First-principles data

According to r²SCAN, Magnéli phase O29W10 has a spin magnetic moment of W of 0.00 μB.